First-principles data

Pd6IrPt in P4/mmm / PBEsol+DMFT / γ 33.712 mJ/(mol K²)
Hf5Os4Co in P4/mmm, +1.5% biaxial strain in the (001) plane / PBEsol+DMFT / γ 11.17 mJ/(mol K²)
Pt3Ni5 in I-4m2 / PBEsol+DMFT / γ 64.968 mJ/(mol K²)
Cu2NiSiSe4 in Pmn21 / PBEsol+DMFT / γ 25.944 mJ/(mol K²)
CoPtCu in I4mm / PBEsol+DMFT / γ 64.65 mJ/(mol K²)
NiPtIr2 in I-4m2, ε_biax = +1.5% in the (001) plane / PBEsol+DMFT / γ 15.372 mJ/(mol K²)
Co2RhZnC in P4/mmm / PBEsol+DMFT / γ 26.030 mJ/(mol K²)
MoAlB4 in Immm / PBEsol+DMFT / γ 4.926 mJ/(mol K²)
γ′-AlNi3 in Pm-3m, ε_[001] = +1%, uniaxial / PBEsol+DMFT / γ 21.400 mJ/(mol K²); vs experiment: unstrained AlNi3 (Pm-3m): Sommerfeld coefficient = 35.732 mJ/(mol K²)
Zr2FeAs2 in P63/mmc / PBEsol+DMFT / γ 8.390 mJ/(mol K²)
NiInSb in F-43m / PBEsol+DMFT / γ 3.012 mJ/(mol K²)
Co2Pt4WMo in C2/m, 2/2 superlattice / PBEsol+DMFT / γ 34.784 mJ/(mol K²)
MoNbSeTe3 in P3m1, ε_biax = +1.5% in the (0001) plane / PBEsol+DMFT / γ 11.118 mJ/(mol K²)
Al2Nb in P6_422 / PBEsol+DMFT / γ 5.280 mJ/(mol K²)
NiScMg in I4mm / PBEsol+DMFT / γ 4.599 mJ/(mol K²)
CrTi8 in I4/mmm / PBEsol+DMFT / γ 51.561 mJ/(mol K²)
TaCo2Ga in Fm-3m, -3.6% biaxial strain in the (001) plane, other dimensions held / PBEsol+DMFT / γ 20.644 mJ/(mol K²)
NiSe in P-3m1, sheet, 2 layers / PBEsol+DMFT / γ 5.444 mJ/(mol K²)
Pt4RhCo in Cmmm / PBEsol+DMFT / γ 68.46 mJ/(mol K²)
CsCl-type VFe / PBEsol+DMFT / γ 32.14 mJ/(mol K²)
NbWZr2S8 in P3m1 / PBEsol+DMFT / γ 8.06 mJ/(mol K²)
Co2Sb3 in R-3c / PBEsol+DMFT / γ 14.260 mJ/(mol K²)
Hf3Mn2Pd in P4/mmm, +1% biaxial strain in the (110) plane / PBEsol+DMFT / γ 12.018 mJ/(mol K²)
AlPd3 in Pm-3m / PBEsol+DMFT / γ 5.996 mJ/(mol K²)